Computed values

We ran r²SCAN+U on Ba3Ni2O12P2 (No. 164) (remark: the magnetic order is undecided) and found that its total magnetization is 0.35 μB per formula unit.